Calculated properties

* TlAg₂RhO₄ (space group P-31m, trigonal), temperature: 300, grain: 50, mass of: Tl, mass: 114.8: Boltzmann equation in r2SCAN, with Tl's mass set to 114.8 relative coherence contribution to the lattice thermal conductivity at 300 K (BTE, r2SCAN, one element's mass changed) 4.70 %, Γ_4ph/Γ_total of heat-carrying phonons at 300 K (r2SCAN, BTE, mass of one element changed) 18.9 %, Λ_50 at 300 K (phonon BTE, r2SCAN, mass of one element changed) 28.0 nm, lattice thermal conductivity along the a axis at 300 K from the Boltzmann transport equation in r2SCAN with the atomic mass of one element changed 8.41 W/mK, phonon thermal conductivity along the b axis at T = 300 K from r²SCAN Boltzmann transport calculations with the mass of one atomic species modified 8.41 W/mK, κ_L along c at 300 K (r2SCAN BTE, mass of one atomic species changed) 6.05 W/mK